Calculated properties

formula & symmetry & functional & result \\
\hline
Mg$_{5}$InSn$_{3}$ & P6$_{3}$/mcm, No. 193 & r²SCAN & In 5s PDOS at E$_{F}$ (states/eV/In atom) 0.13; In 5p PDOS at E$_{F}$ (states/eV/In atom) 0.32; Sn 5s PDOS at E$_{F}$ (states/eV/Sn atom) 0.039; Sn 5p PDOS at E$_{F}$ (states/eV/Sn atom) 0.59 \\
La$_{2}$RhIrIn$_{4}$ & Amm2, No. 38 & r²SCAN & La 5d PDOS at E$_{F}$ (states/eV/La atom) 0.54; La 4f PDOS at E$_{F}$ (states/eV/La atom) 0.063; Rh 4d PDOS at E$_{F}$ (states/eV/Rh atom) 0.28; Ir 5d PDOS at E$_{F}$ (states/eV/Ir atom) 0.30; In 5s PDOS at E$_{F}$ (states/eV/In atom) 0.056; In 5p PDOS at E$_{F}$ (states/eV/In atom) 0.28 \\
AgGa$_{4}$ & Imma, No. 74 & r²SCAN & Ag 4d PDOS at E$_{F}$ (states/eV/Ag atom) 0.075; Ga 4s PDOS at E$_{F}$ (states/eV/Ga atom) 0.13; Ga 4p PDOS at E$_{F}$ (states/eV/Ga atom) 0.27 \\
Mg$_{2}$PdGa$_{3}$ & Pmm2, No. 25 & r²SCAN & Pd 4d PDOS at E$_{F}$ (states/eV/Pd atom) 0.19; Ga 4s PDOS at E$_{F}$ (states/eV/Ga atom) 0.060; Ga 4p PDOS at E$_{F}$ (states/eV/Ga atom) 0.37 \\
LaPt$_{2}$ & P6/mmm, No. 191 & r²SCAN & La 5d PDOS at E$_{F}$ (states/eV/La atom) 0.68; La 4f PDOS at E$_{F}$ (states/eV/La atom) 0.093; Pt 5d PDOS at E$_{F}$ (states/eV/Pt atom) 0.96 \\
MnU$_{2}$N$_{3}$ & Immm, No. 71 & r²SCAN & Mn 3d PDOS at E$_{F}$ (states/eV/Mn atom) 0.35; U 6d PDOS at E$_{F}$ (states/eV/U atom) 0.17; U 5f PDOS at E$_{F}$ (states/eV/U atom) 1.16; N 2p PDOS at E$_{F}$ (states/eV/N atom) 0.046 \\
MgRh & C2/m, No. 12 & r²SCAN & Rh 4d PDOS at E$_{F}$ (states/eV/Rh atom) 0.42 \\
Rb2TlCu2Cl6 & P-1 & r2SCAN+U+rVV10 & Tl 6s PDOS at E$_{F}$ (states/eV/Tl atom) 0.56; Tl 6p PDOS at E$_{F}$ (states/eV/Tl atom) 0.007; Cu 3d PDOS at E$_{F}$ (states/eV/Cu atom) 0.35; Cl 3p PDOS at E$_{F}$ (states/eV/Cl atom) 0.19 \\